r2SCAN with HSE06 band edges gives Sr on the Sm site in double perovskite Sr$_{2}$SmSbO$_{6}$ a spectral width of the emission at T = 300 K (e⁻ capture, initial q = 0) of 0.69 eV. r2SCAN+rVV10 with HSE06 band edges predicts that a F substitutional on Cl in AgAuCl$_{4}$ (C2/c, No. 15) (site 8f at 0.12 0.02 0.41) has a spectral width of the emission at T = 300 K (e⁻ capture, initial q = +1) of 0.32 eV.